When KZr6C4Te4 (P2/m) is calculated with r²SCAN+rVV10, the surface energy weighted by Wulff facet area fractions is 0.61 J/m^2, the percentage of total facet area from the dominant form in the equilibrium morphology is 57 %, the flatness of the Wulff polyhedron is 2.17, the Wulff shape sphericity Ψ is 0.75 and the formation energy of a 5 nm nanoparticle is -0.867 eV/atom.